Simulation summary

HISS+SOC gives SrLaAgSeTe2 in Cmcm a calculated lowest direct bandgap of 2.080 eV and a harmonic average of the effective mass of holes over crystal directions of 0.410 m0.
PBEsol predicts that GaBi in P4/nmm has a ΔEf of 0.04 eV/atom.
r2SCAN gives tetragonal intermetallic Gd2Zn2In in P4/mbm a net magnetic moment μ of 3.06 Bohr magnetons per atom.
r2SCAN+rVV10 gives Ge2Sb2Se7 in Pmmn a ρ of 5.12 g/cm³ and a cohesion energy of 3.25 eV/atom.
r2SCAN+rVV10 gives rhombohedral HIPaS in R3m a Pa local moment of 0.74 μ_B.
r2SCAN gives Sr2Ni3IrSb4 in P-4m2 a ΔEf of -0.55 eV/atom.
r2SCAN shifted to the HSE06 gap+SOC gives tetragonal AtHgTl in P4/nmm a calculated blueshift of the absorption onset from the bandgap of 0.81 eV, a lowest photon energy with direct absorption coefficient α_dir ≥ 10 μm⁻¹ of 1.57 eV, a direct absorption coefficient at 589 nm of 46 per μm and an ideal solar conversion efficiency of a 0.5 micron thick PV cell without phonon-assisted absorption of 7.7 %.
r2SCAN gives cubic calcium thorium arsenide CaTh3As4 in Pm-3m an incompressibility of 93 GPa.
r2SCAN with HSE06 band edges predicts that interstitial O in YScO3 in Pnma has a ZPL of the conduction-band-to-defect transition (initial charge state 0) of 3.77 eV, a Franck-Condon shift dFC for capture of an electron by a center of charge 0 of 3.20 eV, an average phonon energy for electron capture in charge state 0 of 70 meV, a lower limit on the Huang–Rhys factor for electron capture by a center of charge 0 of 45.4 and a classical electron capture barrier ΔEb (initial charge 0) of 0.03 eV.
r2SCAN predicts that orthorhombic lutetium platinum silicide LuPt2Si in Pnma has a reflectance dip wavelength of 720 nm and a reflectance at the dip of 45 %.
r2SCAN predicts that monoclinic Fe2Pd4S3Se in Cm has a ρ of 7.67 g/cm³, a cohesion energy of 4.01 eV/atom and a DOS at EF of 0.239 per eV per atom.
r2SCAN+rVV10 gives triclinic F2NReSeY in P-1 a ΔEf of -2.31 eV/atom.
r2SCAN predicts that orthorhombic barium strontium hydride BaSr2H6 in Immm has an E_above_hull of 43 meV/atom, a cohesion energy of 2.79 eV/atom and a ρ of 3.24 g/cm³.
r2SCAN+SOC predicts that rhombohedral B2HfO6Sr in R-3 has a spin splitting of the valence band of 0.00 meV, a k-linear spin-splitting coefficient of the valence band of 0.00 eV Å, a CB spin splitting of 0.00 meV and a conduction-band spin-splitting coefficient α of 0.00 eV Å.
r2SCAN+rVV10 gives monoclinic Cl4OOs in P21/c a ΔEf of -0.70 eV/atom.
r2SCAN+rVV10 gives the (100) surface of tetragonal magnesium molybdenum tin antimonide Mg7MoSn8Sb16 in P-4 (remark: may be polar) a surface energy γ of 0.61 J m-2.
r2SCAN gives BaCu2O4 in I41/a (at 600 K) a lattice thermal conductivity (kL) of 3.8 W m-1 K-1, a lattice contribution to thermal conductivity in the isotopically pure limit of 3.8 W m-1 K-1, a lattice contribution to the thermal conductivity with 100 nm grains of 3.0 W m-1 K-1, a phonon thermal diffusivity of 1.3 mm²/s, a volumetric heat capacity at constant volume of 2.91 MJ/(m³ K) and an anharmonic linewidth/frequency (heat-capacity-weighted, %) of 3.6.
HSE06+SOC predicts that electrons in AlPS4 in P222 has a thermoelectric power at 900 K and a carrier density of 1e+18 cm⁻³ of -763 μV/K, a thermoelectric power at 900 K and a carrier density of 1e+19 cm⁻³ of -565 μV/K, a thermoelectric power at 900 K and a carrier density of 1e+20 cm⁻³ of -366 μV/K and a thermoelectric power at 900 K and a carrier density of 1e+21 cm⁻³ of -167 μV/K.
r2SCAN predicts that hexagonal intermetallic Ti2PtAuAl2 in P-6m2 has a CIE 1976 lightness of 77, a CIE 1976 a* coordinate of 0.00, a b* of 6 and a chroma (C*ab) of 6.
r2SCAN gives AgScSnS3 in Cmcm (remark: has imaginary modes; without LO-TO splitting) a top zone-centre optical mode of 341 cm-1.
SCAN+rVV10 predicts that tetragonal AgCrF2Te in P4/mmm (spins parallel) has a net magnetic moment μ of 0.66 Bohr magnetons per atom.
r2SCAN predicts that orthorhombic nickel indium telluride Ni2InTe in Pbcm has a Te 5s orbital occupancy per atom of 1.8, a mean energy of the filled tellurium 5s states measured from the Fermi level of -12.49 eV, a Te 5p orbital occupancy per atom of 4.2 and a mean energy of the filled tellurium 5p states measured from the Fermi level of -4.67 eV.
r2SCAN gives Ga3BNP3 in Cm (on the lattice of Ga3BNAs3) a frequency of the lowest Γ-point optical mode (negative values denote imaginary frequencies) of 75.41 cm-1.
WC gives orthorhombic intermetallic WCuAl in Imma an average DOS within approximately ±0.2 eV of the Fermi level of 0.319 states/eV per atom.